Calculations on Hf2V2C3N in C2/m with PBEsol yield a unit-cell volume (Z = 2) of 164.8 Å³.
With optB88-vdW, we obtain for orthorhombic SnHfN2 in No. 46 a unit-cell volume (Z = 4) of 278.4 Å³ and a volume per atom of 17.40 Å³.
Calculations on monoclinic Sr3Ge2Si2 in No. 12 with r2SCAN yield a unit-cell volume of 373.4 Å³, a number of formula units Z of 2 and a volume per atom of 26.67 Å³.
With PET-OMat-S (machine-learned potential), we obtain for stannite Cu2ZnSnS4 a unit-cell volume (Z = 2) of 325.3 Å³.
With r2SCAN, we obtain for NiAs-type BaO in P63/mmc a unit-cell volume (Z = 2) of 82.10 Å³.
With r2SCAN-L, we obtain for Na2LaYSe4 in P2/m a unit-cell volume (8 atoms) of 213.5 Å³.
Calculations on Pb4S2TeSe in Pm with rVV10 yield a unit-cell volume of 247.4 Å³, a number of atoms in the cell of 8 and a volume per atom of 30.93 Å³.
Calculations on hexagonal Y3CH5 in No. 189 with PBEsol yield a unit-cell volume (Z = 1) of 110.2 Å³ and a volume per atom of 12.25 Å³.